Computed values

Compound; Symmetry; Theory; Average distance from the Cu site to its 4 nearest neighbors [Å]
monoclinic MgCu3S2TeSe; Pm, monoclinic; r2SCAN; 2.364